Computed values

RPA@r²SCAN gives CaH2 (P42/mnm, No. 136) an energy relative to the Pnma phase of 94.38 meV per atom.